Simulation summary

hexagonal La2O3 (P-3m1), Ge on La's site next to a vacancy of O | PBE0 | pair binding energy (isolated defects minus complex) for (Ge_La-V_O)[3+] from Ge_La[1+] + V_O[2+] 0.41 eV | pair binding energy (isolated defects minus complex) for (Ge_La-V_O)[1+] from Ge_La[1-] + V_O[2+] 1.47 eV | pair binding energy (isolated defects minus complex) for (Ge_La-V_O)[1-] from Ge_La[1-] + V_O[0] 1.10 eV | pair binding energy (isolated defects minus complex) for (Ge_La-V_O)[3-] from Ge_La[3-] + V_O[0] 1.50 eV
cubic Y2O3 (Ia-3), Ge on Y's site next to N on O's site | DFT (r2SCAN) (remark: Ge_Y–N_O(+5) may not be converged) | pair binding energy (isolated defects minus complex) for (Ge_Y-N_O)[5+] from Ge_Y[1+] + N_O[4+] 0.08 eV
zinc blende gallium phosphide (F-43m), H-Zn pair (H_i–Zn_Ga) | hybrid DFT (HSE06) | pair binding energy (isolated defects minus complex) for EF at the VBM 0.92 eV | pair binding energy (isolated defects minus complex) for EF at midgap 0.92 eV | pair binding energy (isolated defects minus complex) for EF at the CBM -0.41 eV | pair binding energy (isolated defects minus complex) for neutral defects 2.55 eV
diamond cubic Si (Fd-3m), Al on Si's site next to interstitial O | hybrid DFT (HSE06) | pair binding energy (isolated defects minus complex) for (Al_Si-O_i)[1+] from Al_Si[1-] + O_i[0] + 2 h⁺ 0.52 eV | pair binding energy (isolated defects minus complex) for (Al_Si-O_i)[1-] from Al_Si[1-] + O_i[0] 0.02 eV
wurtzite BeO (P63mc), B on Be's site next to Li on Be's site | DFT (r2SCAN) | pair binding energy (isolated defects minus complex) for (B_Be-Li_Be)[1+] from B_Be[1+] + Li_Be[0] 0.32 eV | pair binding energy (isolated defects minus complex) for (B_Be-Li_Be)[0] from B_Be[1+] + Li_Be[1-] 0.84 eV | pair binding energy (isolated defects minus complex) for (B_Be-Li_Be)[2-] from B_Be[1-] + Li_Be[1-] -0.21 eV
cubic indium oxide, vacancy-Si pair (V_In–Si_In) | PBE0 (remark: the host may rearrange around Si_In–v_In(+2); the host may rearrange around v_In(+1)) | pair binding energy (isolated defects minus complex) for (Si_In-V_In)[2+] from Si_In[1+] + V_In[1+] 1.08 eV
zircon-type hafnium silicate, P-N pair (P_Si–N_O) | PBE0 | pair binding energy (isolated defects minus complex) for (N_O-P_Si)[2+] from N_O[1+] + P_Si[1+] -0.19 eV | pair binding energy (isolated defects minus complex) for (N_O-P_Si)[1+] from N_O[0] + P_Si[1+] 0.23 eV | pair binding energy (isolated defects minus complex) for (N_O-P_Si)[0] from N_O[1-] + P_Si[1+] 1.15 eV | pair binding energy (isolated defects minus complex) for (N_O-P_Si)[2-] from N_O[1-] + P_Si[1-] 0.22 eV
wurtzite AlN (P63mc), Be on Al's site next to S on N's site | hybrid DFT (HSE06) | pair binding energy (isolated defects minus complex) for (Be_Al-S_N)[1+] from Be_Al[0] + S_N[1+] 0.77 eV | pair binding energy (isolated defects minus complex) for (Be_Al-S_N)[0] from Be_Al[1-] + S_N[1+] 1.48 eV